Calculated properties

InSbSe3 (space group Cmc21)
functional: HSE06 with spin–orbit coupling
undoped electrical conductivity over relaxation time at 300 K: 1.3e-05 ×10¹⁸ per Ω m s
undoped electrical conductivity over relaxation time at 600 K: 0.012 ×10¹⁸ per Ω m s
undoped electrical conductivity over relaxation time at 900 K: 0.16 ×10¹⁸ per Ω m s

HfSiTe (space group P4/nmm)
functional: HSE06 with spin–orbit coupling
conductivity-to-relaxation-time ratio (undoped, a direction, 300 K): 400 ×10¹⁸ per Ω m s
conductivity-to-relaxation-time ratio (undoped, a direction, 600 K): 400 ×10¹⁸ per Ω m s
conductivity-to-relaxation-time ratio (undoped, a direction, 900 K): 390 ×10¹⁸ per Ω m s
ratio of c-axis electrical conductivity to relaxation time at 300 K without doping: 34 ×10¹⁸ per Ω m s
ratio of c-axis electrical conductivity to relaxation time at 600 K without doping: 34 ×10¹⁸ per Ω m s
ratio of c-axis electrical conductivity to relaxation time at 900 K without doping: 34 ×10¹⁸ per Ω m s

HfGeTe₄ (space group Cmc2₁)
functional: HSE06 with spin–orbit coupling
ratio of c-axis electrical conductivity to relaxation time at 300 K without doping: 7.2e-06 ×10¹⁸ per Ω m s
ratio of c-axis electrical conductivity to relaxation time at 600 K without doping: 0.0094 ×10¹⁸ per Ω m s
ratio of c-axis electrical conductivity to relaxation time at 900 K without doping: 0.13 ×10¹⁸ per Ω m s

CdSnAsP (space group Cc)
functional: r²SCAN with spin–orbit coupling
remark: The undoped crystal's own electrons and holes change the coefficient by 10 μV/K or more up to 10¹⁸ per cm³ at 600 K and up to 10¹⁹ at 900 K, and the second set's often at heavier doping and lower temperature too. Those values, of which some even have their sign reversed, hang on the gap, and on giving electrons and holes the same relaxation time. r2SCAN usually makes a gap too narrow. HSE06 gives these bands a gap of 0.74 eV
undoped σ/τ along the least conducting axis at 300 K: 0.00045 ×10¹⁸ per Ω m s
undoped σ/τ along the least conducting axis at 600 K: 0.059 ×10¹⁸ per Ω m s
undoped σ/τ along the least conducting axis at 900 K: 0.38 ×10¹⁸ per Ω m s

Hf₂ZrNiPd₃As₄ (space group Pm)
functional: HSE06 with spin–orbit coupling
undoped electrical conductivity over relaxation time along the best-conducting direction at 300 K: 34 ×10¹⁸ per Ω m s
undoped electrical conductivity over relaxation time along the best-conducting direction at 600 K: 38 ×10¹⁸ per Ω m s
undoped electrical conductivity over relaxation time along the best-conducting direction at 900 K: 44 ×10¹⁸ per Ω m s
σ2/τ (undoped, 300 K): 17 ×10¹⁸ per Ω m s
σ2/τ (undoped, 600 K): 19 ×10¹⁸ per Ω m s
σ2/τ (undoped, 900 K): 21 ×10¹⁸ per Ω m s

Ge₂Sb₂Te₅ (space group Cm)
functional: HSE06 with spin–orbit coupling
undoped electrical conductivity over relaxation time at 300 K: 11 ×10¹⁸ per Ω m s
undoped electrical conductivity over relaxation time at 600 K: 18 ×10¹⁸ per Ω m s
undoped electrical conductivity over relaxation time at 900 K: 27 ×10¹⁸ per Ω m s

bowieite (Rh₂S₃)
functional: r²SCAN with spin–orbit coupling
remark: The undoped crystal's own electrons and holes change the coefficient by 10 μV/K or more up to 10¹⁹ per cm³ at 600 K and up to 10²⁰ at 900 K, and the second set's often at heavier doping and lower temperature too. Those values hang on the gap, and on giving electrons and holes the same relaxation time. r2SCAN usually makes a gap too narrow
undoped electrical conductivity over relaxation time at 300 K: 0.00035 ×10¹⁸ per Ω m s
undoped electrical conductivity over relaxation time at 600 K: 0.079 ×10¹⁸ per Ω m s
undoped electrical conductivity over relaxation time at 900 K: 0.67 ×10¹⁸ per Ω m s

YInSeS (space group P-6m2)
functional: r²SCAN with spin–orbit coupling
remark: The undoped crystal's own electrons and holes change the coefficient by 10 μV/K or more up to 10¹⁸ per cm³ at 900 K, and the second set's often at heavier doping and lower temperature too. Those values hang on the gap, and on giving electrons and holes the same relaxation time. r2SCAN usually makes a gap too narrow. HSE06 gives these bands a gap of 1.16 eV
undoped electrical conductivity over relaxation time at 600 K: 0.00055 ×10¹⁸ per Ω m s
undoped electrical conductivity over relaxation time at 900 K: 0.021 ×10¹⁸ per Ω m s

HfP₂ (space group Pnma)
functional: HSE06 with spin–orbit coupling
undoped electrical conductivity over relaxation time at 300 K: 76 ×10¹⁸ per Ω m s
undoped electrical conductivity over relaxation time at 600 K: 77 ×10¹⁸ per Ω m s
undoped electrical conductivity over relaxation time at 900 K: 80 ×10¹⁸ per Ω m s

ZnInGeAs3 (space group Cm)
functional: HSE06 with spin–orbit coupling
undoped electrical conductivity over relaxation time at 300 K: 0.0051 ×10¹⁸ per Ω m s
undoped electrical conductivity over relaxation time at 600 K: 0.17 ×10¹⁸ per Ω m s
undoped electrical conductivity over relaxation time at 900 K: 0.76 ×10¹⁸ per Ω m s

ThGeTe (space group I4/mmm)
functional: r²SCAN with spin–orbit coupling
remark: The undoped crystal's own electrons and holes change the coefficient by 10 μV/K or more up to 10²⁰ per cm³ at 300 K, up to 10²¹ at 600 K and up to 10²¹ at 900 K, and the second set's often at heavier doping and lower temperature too. Those values, of which some even have their sign reversed, hang on the overlap, and on giving electrons and holes the same relaxation time. r2SCAN can close a real gap. HSE06 gives these bands no gap
conductivity-to-relaxation-time ratio (undoped, a direction, 600 K): 240 ×10¹⁸ per Ω m s
conductivity-to-relaxation-time ratio (undoped, a direction, 900 K): 290 ×10¹⁸ per Ω m s
ratio of c-axis electrical conductivity to relaxation time at 300 K without doping: 57 ×10¹⁸ per Ω m s
ratio of c-axis electrical conductivity to relaxation time at 600 K without doping: 60 ×10¹⁸ per Ω m s
ratio of c-axis electrical conductivity to relaxation time at 900 K without doping: 63 ×10¹⁸ per Ω m s

BaIr2B2 (space group I4/mmm)
functional: r²SCAN with spin–orbit coupling
remark: The undoped crystal's own electrons and holes change the coefficient by 10 μV/K or more up to 10²¹ per cm³ at 300 K, up to 10²¹ at 600 K and up to 10²¹ at 900 K, and the second set's often at heavier doping and lower temperature too. Those values hang on the overlap, and on giving electrons and holes the same relaxation time. r2SCAN can close a real gap. HSE06 gives these bands no gap
undoped electrical conductivity over relaxation time at 300 K: 200 ×10¹⁸ per Ω m s
undoped electrical conductivity over relaxation time at 600 K: 200 ×10¹⁸ per Ω m s
undoped electrical conductivity over relaxation time at 900 K: 200 ×10¹⁸ per Ω m s

Bi4MgO8 (space group P-1)
functional: r²SCAN with spin–orbit coupling
remark: The undoped crystal's own electrons and holes change the coefficient by 10 μV/K or more up to 10¹⁹ per cm³ at 900 K, and the second set's often at heavier doping and lower temperature too. Those values hang on the gap, and on giving electrons and holes the same relaxation time. r2SCAN usually makes a gap too narrow. HSE06 gives these bands a gap of 1.68 eV
undoped electrical conductivity over relaxation time at 600 K: 0.00031 ×10¹⁸ per Ω m s
undoped electrical conductivity over relaxation time at 900 K: 0.018 ×10¹⁸ per Ω m s

La₃WN₅ (space group I4/mcm)
functional: HSE06 with spin–orbit coupling
undoped electrical conductivity over relaxation time at 900 K: 0.0012 ×10¹⁸ per Ω m s

AuAsS (space group Pca2₁)
functional: HSE06 with spin–orbit coupling
conductivity-to-relaxation-time ratio (undoped, a direction, 600 K): 0.0026 ×10¹⁸ per Ω m s
conductivity-to-relaxation-time ratio (undoped, a direction, 900 K): 0.073 ×10¹⁸ per Ω m s
intrinsic electrical conductivity in the b direction divided by the relaxation time at 600 K: 0.0018 ×10¹⁸ per Ω m s
intrinsic electrical conductivity in the b direction divided by the relaxation time at 900 K: 0.054 ×10¹⁸ per Ω m s
ratio of c-axis electrical conductivity to relaxation time at 600 K without doping: 0.0029 ×10¹⁸ per Ω m s
ratio of c-axis electrical conductivity to relaxation time at 900 K without doping: 0.073 ×10¹⁸ per Ω m s

Ag2CdSnSe3S (space group Cm)
functional: HSE06 with spin–orbit coupling
undoped electrical conductivity over relaxation time along the best-conducting direction at 600 K: 0.0016 ×10¹⁸ per Ω m s
undoped electrical conductivity over relaxation time along the best-conducting direction at 900 K: 0.041 ×10¹⁸ per Ω m s
σ2/τ (undoped, 600 K): 0.0012 ×10¹⁸ per Ω m s
σ2/τ (undoped, 900 K): 0.035 ×10¹⁸ per Ω m s
undoped σ/τ along the least conducting axis at 600 K: 0.0012 ×10¹⁸ per Ω m s
undoped σ/τ along the least conducting axis at 900 K: 0.034 ×10¹⁸ per Ω m s

PdGeS (space group Pca2₁)
functional: HSE06 with spin–orbit coupling
undoped electrical conductivity over relaxation time at 300 K: 0.00037 ×10¹⁸ per Ω m s
undoped electrical conductivity over relaxation time at 600 K: 0.095 ×10¹⁸ per Ω m s
undoped electrical conductivity over relaxation time at 900 K: 0.79 ×10¹⁸ per Ω m s

Y₃SbO₃ (space group C2/m)
functional: HSE06 with spin–orbit coupling
undoped electrical conductivity over relaxation time at 600 K: 0.0031 ×10¹⁸ per Ω m s
undoped electrical conductivity over relaxation time at 900 K: 0.10 ×10¹⁸ per Ω m s

ZnAl₄As₄Se (space group R3m)
functional: r²SCAN with spin–orbit coupling
undoped electrical conductivity over relaxation time at 900 K: 0.00014 ×10¹⁸ per Ω m s

Sc₃IrC₄ (space group Immm)
functional: r²SCAN with spin–orbit coupling
remark: The undoped crystal's own electrons and holes change the coefficient by 10 μV/K or more up to 10²¹ per cm³ at 300 K, up to 10²¹ at 600 K and up to 10²¹ at 900 K, and the second set's often at heavier doping and lower temperature too. Those values hang on the overlap, and on giving electrons and holes the same relaxation time. r2SCAN can close a real gap
undoped electrical conductivity over relaxation time at 300 K: 240 ×10¹⁸ per Ω m s
undoped electrical conductivity over relaxation time at 600 K: 240 ×10¹⁸ per Ω m s
undoped electrical conductivity over relaxation time at 900 K: 240 ×10¹⁸ per Ω m s

CaSc2Se4 (space group P2/m)
functional: HSE06 with spin–orbit coupling
undoped electrical conductivity over relaxation time at 900 K: 0.00086 ×10¹⁸ per Ω m s

SbS₂ (space group C2/m)
functional: r²SCAN with spin–orbit coupling
remark: The undoped crystal's own electrons and holes change the coefficient by 10 μV/K or more up to 10¹⁹ per cm³ at 900 K, and the second set's often at heavier doping and lower temperature too. Those values hang on the gap, and on giving electrons and holes the same relaxation time. r2SCAN usually makes a gap too narrow. HSE06 gives these bands a gap of 1.34 eV
undoped electrical conductivity over relaxation time along the best-conducting direction at 600 K: 0.0022 ×10¹⁸ per Ω m s
undoped electrical conductivity over relaxation time along the best-conducting direction at 900 K: 0.10 ×10¹⁸ per Ω m s
σ2/τ (undoped, 600 K): 0.0010 ×10¹⁸ per Ω m s
σ2/τ (undoped, 900 K): 0.040 ×10¹⁸ per Ω m s
undoped σ/τ along the least conducting axis at 600 K: 0.00087 ×10¹⁸ per Ω m s
undoped σ/τ along the least conducting axis at 900 K: 0.032 ×10¹⁸ per Ω m s

NbSiSb (space group P4/nmm)
functional: HSE06 with spin–orbit coupling
undoped electrical conductivity over relaxation time at 300 K: 100 ×10¹⁸ per Ω m s
undoped electrical conductivity over relaxation time at 600 K: 110 ×10¹⁸ per Ω m s
undoped electrical conductivity over relaxation time at 900 K: 110 ×10¹⁸ per Ω m s

InSbSe2 (space group R-3m)
functional: HSE06 with spin–orbit coupling
undoped electrical conductivity over relaxation time at 300 K: 14 ×10¹⁸ per Ω m s
undoped electrical conductivity over relaxation time at 600 K: 23 ×10¹⁸ per Ω m s
undoped electrical conductivity over relaxation time at 900 K: 37 ×10¹⁸ per Ω m s